First-principles data

DD-RSH-CAM gives the H$_\text{i}$ defect in Mg2 Na14 Te9 (space group P-3) a (+1/-1) thermodynamic transition level above the valence band edge of 2.34 eV and a (+1/-1) thermodynamic transition level below the conduction band edge of 1.68 eV. r2SCAN gives Au3 Mg2 Y1 (space group P-3m1) a bulk modulus B$_0$ of 85 GPa. HSE06 gives Ba1 H2 Pb1 Pt1 (space group P6$_3$/mmc) a magnitude of the largest Pb magnetic moment within atomic spheres of 0.11 μB. r2SCAN predicts that Ge2 Ta1 (space group P6$_2$22) has an α$_V$/3 at 300 K of 9.5 10⁻⁶/K, a mean α$_L$ (300–1000 K) of 9.9 10⁻⁶/K, a full-QHA average linear expansion coefficient α at 300 K of 10.0 10⁻⁶/K, an average Gruneisen parameter at 300 K of 1.85, a thermal pressure slope α$_V$·K$_T$ at 300 K of 4.6 MPa/K and a zero-point volume expansion of 0.35 % of volume. r2SCAN gives Ga1 In1 K2 O4 (space group I-4) a conduction-band effective mass parallel to the ab plane of 0.41 m_e and an electron mass parallel to the c-axis of 0.38 m_e. rVV10 predicts that 1T-SnSe$_2$ (under +1.5% shear between [11-20] and [1-100]) (remark: without LO-TO splitting) has a maximum zone-center phonon frequency (no LO-TO splitting) of 221 cm⁻¹. r2SCAN+rVV10 predicts that Ge1 Se1 (space group I4/m) has an energy separation ΔE to the next valence band of 0.01 eV. r2SCAN predicts that B2 Cr1 W3 (space group Fmm2) has a net magnetic moment μ of 0.3 μB per atom. r2SCAN predicts that In1 P2 Se3 Y6 (space group C2/m) has an average Bader volume of Y of 16.1 Å^3, an average Bader volume of In of 37.9 Å^3, an average Bader volume of P of 31.6 Å^3 and an average Bader volume of Se of 32.8 Å^3. r2SCAN+rVV10 predicts that Ce4ZnSe3 (space group Pm-3m) has a saturation magnetic polarisation J$_s$ of 0.12 T. r2SCAN+DMFT at 600 K with a fixed double counting predicts that Ti3CrC4 (space group Pm-3m) (double counting: fixed, bands: r2scan, kelvin: 600) has a magnetic-ion character at the poorer band edge in DMFT, set to 0 if gapless or if a wide band determines the gap of 0.00 %. r2SCAN gives B1 Nb1 O4 (space group I-4) an average Bader volume of Nb of 11.9 Å^3, an average Bader volume of B of 1.1 Å^3 and an average Bader volume of O of 18.0 Å^3.